DFT results

With r2SCAN, we obtain for Ca3NaSbTe5 [#8] a unit cell volume (20 atoms) of 646.2 Å³ and a volume per atom of 32.31 Å³.
Calculations on cubic HgTe [#216] with revTPSS yield a unit-cell volume of 283.2 Å³ and a number of formula units Z of 4.
With PET-MAD-S 1.6 (machine-learned potential), we obtain for V4HfC3 [#194] a unit-cell volume (Z = 2) of 179.5 Å³.
With r²SCAN+SOC, we obtain for CuPdLa2Ge2 [#187] a unit cell volume of 136.1 Å³ and a number of formula units Z of 1.
With r²SCAN+rVV10, we obtain for AlZn3Zr2 [#166] a volume of the conventional unit cell (hexagonal axes) of 299.5 Å³ and a number of formula units Z of 3.
Calculations on Cu3Ti2 [#139] with MACE-MPA-0 (machine-learned potential) yield a unit cell volume (Z = 2) of 140.6 Å³.
Calculations on antiperovskite InNi3N with r2SCAN yield a unit cell volume (Z = 1) of 56.50 Å³.
With PBEsol, we obtain for In4SiGe3P4 [#8] a unit-cell volume of 583.3 Å³ and a number of formula units Z of 2.
Calculations on Dy4Mg2HfZrO12 [P-1] with r²SCAN+rVV10 yield a unit-cell volume of 239.6 Å³ and a number of formula units Z of 1.
Calculations on SiSn [#8] with r2SCAN yield a unit cell volume of 322.6 Å³ and a number of formula units Z of 6.
With r2SCAN, we obtain for Sc9B [P-6m2] a unit cell volume of 901.2 Å³ and a number of atoms in the cell of 40.
Calculations on NiY4TeSe2 [#10] with r²SCAN+rVV10 yield a conventional cell volume of 199.0 Å³, a number of atoms in the cell of 8 and a volume per atom of 24.87 Å³.
Calculations on PbAlO4B [#62] with r2SCAN yield a cell volume V (28 atoms) of 324.5 Å³ and a volume per atom of 11.59 Å³.
Calculations on Ti2InC [#160] with rev-vdW-DF2 yield a unit-cell volume (hexagonal axes) of 179.4 Å³ and a number of formula units Z of 3.
With r²SCAN+rVV10, we obtain for AuBaSb [#187] a volume of the unit cell (Z = 1) of 92.34 Å³ and a volume per atom of 30.78 Å³.
Calculations on MgTe [F-43m] with PBEsol yield a conventional cell volume of 267.1 Å³ and a number of atoms in the cell of 8.
With PET-MAD-S 1.6 (machine-learned potential), we obtain for Sb2NbVO10 [Pm] a unit-cell volume of 204.7 Å³, a number of formula units Z of 1 and a volume per atom of 14.62 Å³.
With PBEsol, we obtain for Ga2SrSi2 [#164] a unit cell volume of 109.4 Å³ and a number of atoms in the cell of 5.
With optB88-vdW, we obtain for orthorhombic PdSe2 [Pbca] a unit cell volume of 266.5 Å³ and a number of atoms in the cell of 12.
With MACE-MPA-0 (machine-learned potential), we obtain for zinc-blende CdTe [#216] a unit cell volume of 294.6 Å³ and a number of atoms in the cell of 8.
With PBEsol, we obtain for WNbGeSi3 [#8] a unit cell volume (Z = 2) of 171.5 Å³.
With r²SCAN+rVV10, we obtain for Sr2KIO6 [#148] a cell volume (hexagonal axes) of 454.2 Å³ and a number of formula units Z of 3.
With r2SCAN, we obtain for NiHgLi4O4 [#166] a volume of the unit cell (hexagonal axes) of 352.8 Å³ and a number of formula units Z of 3.
Calculations on SnSi5 [#164] with r2SCAN yield a cell volume V of 268.2 Å³, a number of formula units Z of 2 and a volume per atom of 22.35 Å³.
Calculations on Pb6CdSe7 [I4/mmm] with r2SCAN yield a unit-cell volume (28 atoms) of 804.2 Å³.
With SevenNet-0 (machine-learned potential), we obtain for chalcopyrite-type SnZnP2 a cell volume of 372.7 Å³ and a number of formula units Z of 4.
Calculations on AgLa2NaSe4 [#10] with r²SCAN+rVV10 yield a cell volume V (Z = 1) of 213.8 Å³.
With r2SCAN, we obtain for ZrO2 [#137] a volume of the conventional unit cell of 67.81 Å³, a number of atoms in the cell of 6 and a volume per atom of 11.30 Å³.
With r2SCAN, we obtain for AlGa3NAs3 [#6] a cell volume V of 153.4 Å³ and a number of formula units Z of 1.
With r2SCAN, we obtain for MoZn3O6 [#146] a volume of the unit cell (hexagonal axes) of 323.4 Å³, a number of atoms in the cell of 30 and a volume per atom of 10.78 Å³.
Calculations on Ba6Y2Ti4O17 [P63/mmc] with r2SCAN yield a volume of the unit cell of 906.5 Å³, a number of formula units Z of 2 and a volume per atom of 15.63 Å³.
With PBEsol, we obtain for WCuSe4 [#13] a unit cell volume of 232.4 Å³, a number of atoms in the cell of 12 and a volume per atom of 19.36 Å³.